First-principles data

Mn₂PdPt (Pmmm) was studied in r2SCAN, where its unit-cell volume equals 58.76 Å³ and its number of atoms in the cell equals 4.
Within LDA, RbScO₂ (P6₃/mmc) is found to have a unit-cell volume of 111.2 Å³ and a number of atoms in the cell of 8.